We ran r2SCAN on Cu3ErPb2Sr2O8 in No. 123 (remark: 4f levels left out) and found that its energy above the convex hull is 17 meV atom⁻¹, its mass density is 7.88 g cm⁻³, its total magnetization excluding 4f moments is 0.00 μB per formula unit and its heat of formation with spin-orbit effects included is -1.908 eV atom⁻¹.
We ran r2SCAN on monoclinic praseodymium rhenium oxide Pr$_3$ReO$_8$ in P2$_1$/c, monoclinic (remark: 4f levels left out) and found that its energy above the convex hull is 0.0 meV atom⁻¹, its mass density is 7.46 g cm⁻³ and its heat of formation with spin-orbit effects included is -3.001 eV atom⁻¹.
We ran r2SCAN on monoclinic calcium cadmium oxide CaCd$_5$O$_6$ in C2/m, monoclinic and found that its energy above the convex hull is 0.0 meV atom⁻¹, its E$_{coh}$ is 3.63 eV atom⁻¹ and its mass density is 7.36 g cm⁻³.
We ran r2SCAN+U on weberite-type Ag$_2$MgCrF$_7$ and found that its energy above the convex hull is 0.0 meV atom⁻¹ and its mass density is 4.94 g cm⁻³.
When Pb4SeBr6 in Imm2 is calculated with r2SCAN+rVV10, the energy above the convex hull is 28 meV atom⁻¹, the E$_{coh}$ is 3.14 eV atom⁻¹, the mass density is 6.84 g cm⁻³ and the heat of formation with spin-orbit effects included is -0.862 eV atom⁻¹. In the lab, it shows a density of 6.886 g/cm³ (orthorhombic, X-ray density).
When orthorhombic barium magnesium antimonide BaMg$_2$Sb$_2$ in Pnma, orthorhombic is calculated with r2SCAN+rVV10, the energy above the convex hull is 40 meV atom⁻¹, the E$_{coh}$ is 3.21 eV atom⁻¹, the mass density is 4.55 g cm⁻³ and the heat of formation with spin-orbit effects included is -0.918 eV atom⁻¹. When BaMg2Sb2 (Al2CaSi2 type, P-3m1) is measured, the density is 4.47 g/cm³ (X-ray density).
We ran r2SCAN+rVV10 on CeYBr3 in C2/m and found that its energy above the convex hull is 36 meV atom⁻¹, its E$_{coh}$ is 4.37 eV atom⁻¹ and its mass density is 4.96 g cm⁻³.
We ran r2SCAN on calcium carbonate-IIIb in P-1, triclinic and found that its energy above the convex hull is 0.0 meV atom⁻¹, its E$_{coh}$ is 6.07 eV atom⁻¹ and its mass density is 2.85 g cm⁻³. As measured, CaCO3 (R-3c) has a cohesive energy of 2850 kJ/mol (standard enthalpy of atomization). As measured, CaCO3 (calcite (Iceland spar), R-3c) has a density of 2.7 g/cm³ (290 K).